Computed values

We ran r²SCAN on MgGe2F6 (#14) and found that its unit cell volume is 331.2 Å³ and its number of formula units Z is 2. We ran PET-OMat-S (machine-learned potential) on CoRu2Si6 (P-3m1) and found that its cell volume is 130.1 Å³, its number of atoms in the cell is 9 and its volume per atom is 14.46 Å³. We ran GGA-PBEsol on In3BSb4 (#121) and found that its unit-cell volume is 471.7 Å³ and its number of atoms in the cell is 16. When La3As2O (#62) is calculated with r²SCAN+rVV10, the cell volume V (Z = 4) is 619.7 Å³. We ran r²SCAN on pyrochlore Bi2Pt2O7 and found that its unit cell volume is 1133 Å³, its number of atoms in the cell is 88 and its volume per atom is 12.88 Å³. When Cu2CdSiS4 (#31) is calculated with r²SCAN, the conventional cell volume is 305.8 Å³ and the number of atoms in the cell is 16. We ran HISS on intermetallic LuCu4In (#216) and found that its cell volume (24 atoms) is 368.8 Å³. When Ga3AlP2Sb2 (R3m) is calculated with r²SCAN, the unit cell volume (hexagonal axes, 24 atoms) is 589.6 Å³. We ran revPBE+D3 on CdCl2-type NiI2 (remark: D3 may have made this false) and found that its unit-cell volume (hexagonal axes, Z = 3) is 242.7 Å³. When SbI (#62) is calculated with vdW-DF-cx, the cell volume (8 atoms) is 300.4 Å³. When Cd2Zn3Te5 (cadmium zinc telluride) (#119) is calculated with DFT-LDA, the volume of the conventional unit cell is 579.5 Å³ and the number of formula units Z is 2. When intermetallic Li4MgTiAl2 (#166) is calculated with r²SCAN, the unit cell volume (hexagonal axes) is 390.5 Å³, the number of formula units Z is 3 and the volume per atom is 16.27 Å³. When Ga (#166) is calculated with r²SCAN, the conventional cell volume (hexagonal axes) is 780.3 Å³, the number of atoms in the cell is 36 and the volume per atom is 21.67 Å³. When HfS2 (hafnium sulfide) (#29) is calculated with GGA-PBEsol, the volume of the unit cell (Z = 4) is 229.6 Å³. We ran PBE+D3(BJ) on NbWS4 (niobium tungsten sulfide) (#187) and found that its unit cell volume (6 atoms) is 108.1 Å³ and its volume per atom is 18.01 Å³. When HfZr4TiN6 (hafnium zirconium titanium nitride) (#8) is calculated with GGA-PBE, the unit cell volume (Z = 2) is 280.3 Å³ and the volume per atom is 11.68 Å³. When NdTeF (#129) is calculated with r²SCAN+rVV10, the conventional cell volume is 132.7 Å³ and the number of formula units Z is 2. We ran PET-OMat-S (machine-learned potential) on intermetallic Ni3Ga (#139) and found that its conventional cell volume is 91.29 Å³, its number of formula units Z is 2 and its volume per atom is 11.41 Å³. When intermetallic SrMg6AlIn (#99) is calculated with HSE, the volume of the conventional unit cell is 226.4 Å³ and the number of formula units Z is 1. We ran r²SCAN on ReFeP (Pnma) and found that its volume of the unit cell is 139.4 Å³, its number of atoms in the cell is 12 and its volume per atom is 11.62 Å³. When β-AgI (#186) is calculated with GGA-PBEsol, the volume of the conventional unit cell (Z = 2) is 134.2 Å³. We ran GGA-PBE on w-BN (P63mc) and found that its volume of the unit cell is 23.82 Å³ and its number of formula units Z is 2. We ran PET-MAD-S 1.6 (machine-learned potential) on Nb6AlSb (niobium aluminum antimonide) (#200) and found that its unit cell volume (Z = 1) is 144.9 Å³. We ran GGA-PBEsol on AlGa2N2P (#119) and found that its cell volume V is 161.9 Å³ and its number of formula units Z is 2. We ran r²SCAN on CeNi2GeN (#63) and found that its volume of the unit cell (20 atoms) is 275.4 Å³. When Sr3SnTe4 (strontium tin telluride) (#221) is calculated with r²SCAN+rVV10, the cell volume is 286.8 Å³ and the number of atoms in the cell is 8. When TiVGe (titanium vanadium germanide) (#139) is calculated with r²SCAN, the volume of the conventional unit cell is 179.7 Å³, the number of formula units Z is 4 and the volume per atom is 14.97 Å³. We ran r²SCAN on intermetallic Sc3HfAg4 (#123) and found that its conventional cell volume (8 atoms) is 158.5 Å³ and its volume per atom is 19.82 Å³. When intermetallic InSnBi (#156) is calculated with GGA-PBEsol, the unit cell volume (Z = 1) is 88.41 Å³. We ran SevenNet-0 (machine-learned potential) on MnFeNi6 (Cmmm) and found that its cell volume is 356.8 Å³ and its number of formula units Z is 4. We ran PET-OMAD-S (machine-learned potential) on SnGe4SSe4 (C2/m) and found that its unit cell volume is 438.0 Å³ and its number of atoms in the cell is 20. We ran GGA-PBE on EuMg (Pm-3m) and found that its volume of the unit cell is 64.32 Å³ and its number of atoms in the cell is 2.